{"compound": "Li4GeO4", "space_group": "Cmcm", "system": "oxygen vacancy, site 8f at 0 0.2 0.51, in the growth that favours it most", "method": "r²SCAN with HSE06 band edges", "remark": "further charges may be stable", "formation energy with Fermi level in mid gap [eV]": 1.05}
{"compound": "Sc3NiZn2(100) slab", "space_group": "Cmmm", "system": "11.6 Å film", "method": "HISS", "remark": "doubtful: it includes the strain energy of another functional's geometry", "surface energy [J/m2]": 1.33}
{"compound": "BaSrMnSbO6", "space_group": "F-43m", "method": "PBEsol+DMFT", "largest lasting moment of a d shell in the paramagnet [μB]": 3.835, "largest instantaneous moment of a d shell [μB]": 3.942}
{"compound": "Li11Nb12O36", "space_group": "P1", "method": "DFT (r2SCAN)", "elastic constant (C45) [GPa]": -3.1, "elastic constant (C46) [GPa]": -2.8, "elastic constant (C56) [GPa]": -8.2}
{"compound": "ScOF", "space_group": "P21/c", "method": "DFT (r2SCAN)", "quadrupole coupling size (O) [MHz]": 0.626, "highest NQR line (O) [MHz]": 0.183, "field gradient Vzz (F) [×10²¹ V/m²]": -4.08, "field gradient's asymmetry (F)": 0.61}
{"compound": "Rb2Sc2SnS6", "space_group": "C2/m", "method": "r²SCAN+rVV10", "electrons per atom (filled shells, S 3p)": 4.9, "band centre from the valence band top (filled shells, S 3p) [eV]": -1.70}
{"compound": "LaIrCuGa2", "space_group": "P4/nmm", "method": "DFT (r2SCAN)", "states at the Fermi level [per eV per atom]": 0.49}
{"compound": "LaSc2Ni9", "space_group": "R-3m", "method": "DFT (r2SCAN)", "magnetic moment [μB/atom]": 0.13}